Task: estimate the r2SCAN meta-GGA result for orthorhombic InTa3N6 (Pbca, #61).
Answer: cell volume V 988.8 Å³, number of atoms in the cell 80 and volume per atom 12.36 Å³